compound & symmetry & method & calculated VBM–CBM gap [eV] \\
\hline
CsPd$_{2}$In$_{9}$ & P6/mmm & r2SCAN+rVV10 & 0.0 \\